We ran PBEsol on CoPt2 [I4/mmm] and found that its net magnetization is 0.86 μB/atom.